Simulation summary

[r²SCAN + SOC] Ti5Mn4Ru (No. 123): μ₀M_spin = 0.29 T
[r²SCAN + SOC] Co2Ni5Pt2 (C2/m): m_L(Co) with the spin axis along [−0.18 0 1] = 0.063 μB, m_L(Pt) with the spin axis along [−0.18 0 1] = 0.077 μB, m_orb(Co) for M ∥ b = 0.082 μB, m_orb(Pt) for M ∥ b = 0.080 μB
[r2SCAN] alpha-quartz SiO2 (No. 154), O monovacancy adjacent to a C dopant on a Si site (V_O–C_Si): (−1/−2) thermodynamic transition level above the valence band edge = 6.69 eV
[r²SCAN+rVV10] K8PaO6 (No. 148): interband contribution to ε_2 at 3 eV = 0.90, interband contribution to ε_2 at 5 eV = 2.0
[r²SCAN shifted to the HSE06 gap] CaBi(BO3)2 (No. 148): direct optical absorption coefficient α at λ = 589 nm = 0.00 per μm
[r²SCAN+rVV10] Al(NH3)2F3 (No. 12): Bader volume averaged over Al sites = 3.2 Å³, Bader volume averaged over N sites = 14.1 Å³, Bader volume averaged over H sites = 2.9 Å³, Bader volume averaged over F sites = 14.2 Å³
[r²SCAN + SOC] IrS2Br (No. 166): magnitude of the valence-band spin splitting = 0.00 meV, VB spin-splitting coefficient α = 0.00 eV Å, conduction-electron spin splitting = 0.00 meV, CB spin-splitting coefficient α = 0.00 eV Å
[r2SCAN] Ta2NbWGe2Si6 (No. 107): mass density = 8.994 g cm⁻³, average nearest-neighbor distance = 2.671 Å, cell length a = 4.644 Å, unit-cell edge length c = 16.31 Å, average distance between W and its 10 nearest neighbours = 2.698 Å, average distance between Nb and its 10 nearest neighbours = 2.696 Å
[HISS+SOC] InGa3P3Sb (P3m1), (11-20) surface, 6.0 Å film: calculated bandgap energy = 1.45 eV
[r²SCAN+rVV10] BaAg2GeSe2S2 (No. 5): hole mass along the b-axis = 0.41 m_e, hole effective mass at 8 degrees from the crystallographic c direction = 0.42 m_e, valence-band hole effective mass at an angle of 8° to the reciprocal axis a* = 0.85 m_e
[r²SCAN+U] CuNiAuO4 (No. 74): V_zz at the Cu nucleus = 2.92 ×10²¹ V/m², magnitude of C_Q(Cu) = 15.6 MHz, frequency of the uppermost Cu NQR line = 7.78 MHz, V_zz at the Ni nucleus = 5.74 ×10²¹ V/m², quadrupole asymmetry parameter for nickel = 0.11
[r2SCAN] Sr2IrNbO6 (C2/m): magnitude of C_Q(Nb) = 5.28 MHz, frequency of the uppermost Nb NQR line = 0.879 MHz
[r2SCAN] Ag2GaAlO4 (No. 164): electron mass m* in the basal (ab) plane = 0.63 m_e, electron effective mass along the c axis = 0.27 m_e
[r2SCAN] RbNpNbO6 (No. 74): closest Nb–O contact distance = 1.95 Å, closest Np–O contact distance = 2.04 Å, closest Rb–O contact distance = 3.23 Å
[r2SCAN] K2NbTe3O12 (No. 166): net magnetic moment μ = 0.00 μB per atom
[r2SCAN] LaNi2Ga3 (Cmcm): La-5d N(E_F) per eV per La atom = 0.69, La-4f N(E_F) per eV per La atom = 0.073, Ni-3d N(E_F) per eV per Ni atom = 0.57, Ga-4s N(E_F) per eV per Ga atom = 0.017, Ga-4p N(E_F) per eV per Ga atom = 0.23
[r²SCAN shifted to the HSE06 gap] Li3PaSn2S6 (C2/m): refractive index at 589 nm nearly normal to the ab plane = 2.71, n(589 nm) at 3° from the a axis = 3.11, refractive index n along [010] at λ = 589 nm = 3.12
[r²SCAN+rVV10] ErCl3 (No. 12): G = 7 GPa, modulus of elasticity in tension = 19 GPa
[r2SCAN] BiScO4 (No. 13), (001)-oriented surface, terminated by half a layer of O over half a layer of O and BiSc: vertical relaxation of surface oxygen (negative towards the centre of the slab) = -1.38 Å
[PBEsol] Y2Au2Te (No. 187): E_form = -0.94 eV atom⁻¹
[PBEsol] CdZn5S4Se2 (No. 156): hole effective mass (harmonic mean over directions) = 0.335 m_e, G_VRH = 28.27 GPa, modulus of elasticity (Hill average) = 74.74 GPa, elastic constant C11 = 108.8 GPa, elastic constant C12 = 53.36 GPa
[r2SCAN] Cs3PoF (No. 221): E_form = -1.87 eV atom⁻¹
[r2SCAN] Ca3CoC4 (No. 12), +0.5% (100) biaxial strain: cell length a = 15.13 Å, lattice constant b = 3.606 Å, unit-cell edge length c = 4.635 Å, mass density = 3.073 g cm⁻³, average nearest-neighbor distance = 1.835 Å, shortest Co–neighbor distance in the first coordination shell = 1.801 Å
[HSE06] C14H11N3S2 (No. 2): calculated direct gap E_g^dir = 1.79 eV, calculated SOC-corrected band gap = 1.72 eV